With SevenNet-0 (machine-learned potential), we obtain for the Fe-Pt-Ni compound Fe2PtNi (I4/mmm, No. 139) a unit-cell volume of 100.3 Å³ and a number of atoms in the cell of 8.

Calculations on Ba5Sb2OSe (P4/mmm) with HSE06 hybrid DFT yield a unit-cell volume of 333.9 Å³, a number of atoms in the cell of 9 and a volume per atom of 37.10 Å³.

Calculations on Al2Ti4CN (P-31m, No. 162) with DFT (PBEsol) yield a unit-cell volume (24 atoms) of 318.7 Å³.

Calculations on Ba2NiRhGa6 (R-3m) with r2SCAN meta-GGA yield a unit-cell volume (hexagonal axes) of 643.2 Å³, a number of formula units Z of 3 and a volume per atom of 21.44 Å³.

With r2SCAN meta-GGA, we obtain for the Sr-Au-Ga compound SrAuGa3 (I4mm, No. 107) a unit-cell volume (10 atoms) of 210.6 Å³.

Calculations on A15 Nb3Sn (Pm-3n) with DFT (PBEsol) yield a unit-cell volume of 144.9 Å³ and a number of formula units Z of 2.

Calculations on cubic perovskite CaHfO3 (Pm-3m) with PET-OMat-S (machine-learned potential) yield a unit-cell volume of 68.95 Å³, a number of atoms in the cell of 5 and a volume per atom of 13.79 Å³.

Calculations on MgBeAsH (P3m1) with DFT (PBEsol) yield a unit-cell volume of 50.90 Å³ and a number of atoms in the cell of 4.

Calculations on ScHfO2 (scandium hafnium oxide) (P63/mmc, No. 194) with DFT (PBEsol) yield a unit-cell volume (8 atoms) of 89.08 Å³.

Calculations on ordered CdSe0.25S0.75 (Pm-3m, No. 221) with PET-MAD-S 1.6 (machine-learned potential) yield a unit-cell volume of 167.1 Å³ and a number of atoms in the cell of 8.

With r2SCAN meta-GGA, we obtain for ScFe4B8 (scandium iron boride) (Immm, No. 71) a unit-cell volume of 218.1 Å³ and a number of formula units Z of 2.

With DFT (PBE), we obtain for V3NiAl2C (vanadium nickel aluminum carbide) (Fd-3m, No. 227) a unit-cell volume of 1352 Å³ and a number of atoms in the cell of 112.

With PET-MAD-S 1.6 (machine-learned potential), we obtain for In2AlSb3 (indium aluminum antimonide) (P-3m1, No. 164) a unit-cell volume of 159.2 Å³ and a number of atoms in the cell of 6.

With vdW-DF3-opt2, we obtain for SnAgNaMgS4 (I-4, No. 82) a unit-cell volume (Z = 2) of 396.7 Å³.

Calculations on the Ca-Cu-Sn compound CaCu2Sn2 (I4/mmm, No. 139) with r2SCAN meta-GGA yield a unit-cell volume (Z = 2) of 213.2 Å³.

Calculations on WRe2B (Cmcm) with r2SCAN meta-GGA yield a unit-cell volume of 201.3 Å³ and a number of atoms in the cell of 16.